formula  space group  case  functional  remark  result
Mg2Mo3O8  P63mc  Mo vacancy  r²SCAN with HSE06 band edges  -  transition level above valence band (+2/+1) 0.71 eV; transition level below conduction band (+2/+1) 2.27 eV; transition level above valence band (+1/0) 1.14 eV; transition level below conduction band (+1/0) 1.84 eV; transition level above valence band (0/-1) 1.72 eV; transition level below conduction band (0/-1) 1.26 eV
ZrHf7O16  P1, No. 1  Cr_Hf, 1a position with (x, y, z) = (0.53, 0.03, 0.56)  hybrid DFT (HSE06)  -  transition level above valence band (+2/+1) 0.40 eV; transition level below conduction band (+2/+1) 5.50 eV; transition level above valence band (+1/0) 0.97 eV; transition level below conduction band (+1/0) 4.94 eV; transition level above valence band (0/-1) 1.62 eV; transition level below conduction band (0/-1) 4.29 eV
gallium nitride  -  Br_N  r²SCAN with HSE06 band edges  further charges may be stable  transition level above valence band (+2/+1) 3.09 eV; transition level below conduction band (+2/+1) 0.11 eV; transition level above valence band (+1/0) 3.17 eV; transition level below conduction band (+1/0) 0.03 eV
Mg4CdS5  I-4m2  S vacancy, site 4f at 0 0.5 0.05  hybrid DFT (HSE06)  -  transition level above valence band (+2/0) 1.76 eV; transition level below conduction band (+2/0) 1.97 eV
AlSr2GeP  P2_1/m, No. 11  Va_Ge  r²SCAN+rVV10 with HSE06 band edges  further charges may be stable  transition level above valence band (+2/+1) 0.27 eV; transition level below conduction band (+2/+1) 0.41 eV; transition level above valence band (+1/0) 0.51 eV; transition level below conduction band (+1/0) 0.18 eV
In2S3  R-3c  In vacancy  r²SCAN with HSE06 band edges  -  transition level above valence band (-1/-3) 1.31 eV; transition level below conduction band (-1/-3) 0.08 eV
palladium diselenide  P2_1/c, No. 14  H_i  hybrid DFT (HSE06)  -  transition level above valence band (+1/-1) 0.65 eV; transition level below conduction band (+1/-1) 0.39 eV
Ca4P6O19  P-1, No. 2  Va_Ca, site multiplicity 2, Wyckoff letter i, coordinates 0.19, 0.01, 0.63  r²SCAN with HSE06 band edges  further charges may be stable  transition level above valence band (-1/-2) 2.54 eV; transition level below conduction band (-1/-2) 4.90 eV
delafossite CuRhO2  R-3m  interstitial O  hybrid DFT (HSE06)  -  transition level above valence band (+1/0) 0.78 eV; transition level below conduction band (+1/0) 1.48 eV; transition level above valence band (0/-1) 1.95 eV; transition level below conduction band (0/-1) 0.30 eV
Ag2CdSnS4  I-42m  Li on Cd's site  hybrid DFT (HSE06)  -  transition level above valence band (0/-1) 0.09 eV; transition level below conduction band (0/-1) 1.22 eV
glassy Al2O3  -  Na_i, site average  DFT (r2SCAN)  the same calculation in HSE06 failed its lab check; a learned potential made the glass  transition level above valence band (+1/0) 4.32 eV
germanium  -  As_Ge–As_Ge pair  DFT (r2SCAN)  -  transition level above valence band (+2/+1) 0.07 eV; transition level above valence band (+1/0) 0.32 eV
beta-gallium oxide  -  Si_Ga–Be_Ga pair  PBE0  -  transition level above valence band (+1/0) 1.21 eV
CuPt-ordered AlGaAs2  -  As_i  r²SCAN with HSE06 band edges  further charges may be stable  transition level above valence band (+3/+1) 0.08 eV; transition level below conduction band (+3/+1) 1.63 eV; transition level above valence band (0/-1) 0.83 eV; transition level below conduction band (0/-1) 0.88 eV
HgMg4S5  R3m, No. 160  Va_S, 3a position with (x, y, z) = (0, 0, 0.95)  DD-RSH-CAM  further charges may be stable  transition level above valence band (+2/0) 1.38 eV; transition level below conduction band (+2/0) 1.78 eV; transition level above valence band (0/-2) 2.82 eV; transition level below conduction band (0/-2) 0.34 eV
Ga4CaBaO8  Imm2, No. 44  La_Ca  r²SCAN with HSE06 band edges  -  transition level above valence band (+1/0) 4.89 eV; transition level below conduction band (+1/0) 0.04 eV
WO8P2  C2/m, No. 12  Va_O, 8j site at (0.11, 0.26, 0.11)  r²SCAN+rVV10 with HSE06 band edges  further charges may be stable  transition level above valence band (+2/+1) 2.25 eV; transition level below conduction band (+2/+1) 1.35 eV
glassy Al2HfO5  -  In_Hf, site average  hybrid DFT (HSE06)  this method failed its lab check; a learned potential made the glass  transition level above valence band (0/-1) 1.15 eV; transition level below conduction band (0/-1) 4.58 eV; transition level above valence band (-1/-2) 5.27 eV; transition level below conduction band (-1/-2) 0.46 eV; transition level above valence band (-2/-3) 4.20 eV; transition level below conduction band (-2/-3) 1.53 eV
NbCuO3  C2/m, No. 12  H_i  r²SCAN with HSE06 band edges  -  transition level above valence band (+1/0) 1.74 eV; transition level below conduction band (+1/0) 0.47 eV
silver tetrachloroaurate  C2/c, No. 15  S_Cl, 8f (0.12, 0.02, 0.41)  r²SCAN+rVV10 with HSE06 band edges  -  transition level above valence band (0/-1) 1.71 eV; transition level below conduction band (0/-1) 0.06 eV
aluminum nitride  -  Va_Al–C_N pair  hybrid DFT (HSE06)  C_N–v_Al(+5) can rearrange into a lower defect; C_N–v_Al(+5) may not be converged; C_N–v_Al(+4) can rearrange into a lower defect; C_N–v_Al(+4) may not be converged; C_N–v_Al can rearrange into a lower defect  transition level above valence band (+5/+4) 0.08 eV; transition level below conduction band (+5/+4) 5.52 eV
HfAg3F7  Cm, No. 8  Sc_Hf  r²SCAN with HSE06 band edges  further charges may be stable; Its formation energy is below zero at every Fermi level, so either the crystal takes up this defect in bulk, or a competing phase that would limit it isn't listed  transition level above valence band (0/-1) 2.05 eV; transition level below conduction band (0/-1) 1.45 eV
10H-silicon carbide  P3m1, No. 156  Al_C, 1b position, fractional coordinates 1/3, 2/3, 0.18  r²SCAN with HSE06 band edges  -  transition level above valence band (+2/+1) 0.85 eV; transition level below conduction band (+2/+1) 2.05 eV
lanthanum copper oxyselenide  P4/nmm, No. 129  H_i  r²SCAN with HSE06 band edges  further charges may be stable  transition level above valence band (+1/-1) 1.20 eV; transition level below conduction band (+1/-1) 1.52 eV
SnPbTe2  R3m, No. 160  Va_Pb  r²SCAN+rVV10 with HSE06 band edges  -  transition level above valence band (0/-1) 0.01 eV; transition level below conduction band (0/-1) 0.52 eV; transition level above valence band (-1/-2) 0.02 eV; transition level below conduction band (-1/-2) 0.50 eV
Ba3In2P4  C2/c  In on P's site, site 8f at 0.12 0.33 0.03  DD-RSH-CAM  further charges may be stable  transition level above valence band (-1/-2) 1.68 eV; transition level below conduction band (-1/-2) 0.24 eV
GaCd2AgS4  Pmn2_1, No. 31  Ag_Cd  hybrid DFT (HSE06)  -  transition level above valence band (0/-1) 0.49 eV; transition level below conduction band (0/-1) 1.73 eV
SrY2O4  Pnma  interstitial Y  DD-RSH-CAM  -  transition level above valence band (0/-2) 6.57 eV; transition level below conduction band (0/-2) 0.24 eV; transition level above valence band (-2/-3) 6.77 eV; transition level below conduction band (-2/-3) 0.04 eV
Zr3O3N2  Cmcm, No. 63  Va_Zr, on the 4c site with fractional coordinates (0, 0.19, 0.25)  r²SCAN with HSE06 band edges  -  transition level above valence band (+2/+1) 1.66 eV; transition level below conduction band (+2/+1) 2.42 eV; transition level above valence band (+1/0) 1.92 eV; transition level below conduction band (+1/0) 2.16 eV; transition level above valence band (0/-4) 2.26 eV; transition level below conduction band (0/-4) 1.82 eV
AgYTe2  P-42_1m, No. 113  Va_Te  r²SCAN+rVV10 with HSE06 band edges  -  transition level above valence band (+2/0) 0.55 eV; transition level below conduction band (+2/0) 0.90 eV
monoclinic hafnium oxide  P2_1/c, No. 14  Cu_i–Mg_Hf pair  DFT (r2SCAN)  -  transition level above valence band (+1/0) 0.85 eV; transition level above valence band (0/-1) 2.41 eV; transition level above valence band (-1/-3) 4.47 eV
CdSiAsP  I2_12_12_1, No. 24  C_P  r²SCAN with HSE06 band edges  -  transition level above valence band (0/-1) 0.03 eV; transition level below conduction band (0/-1) 1.82 eV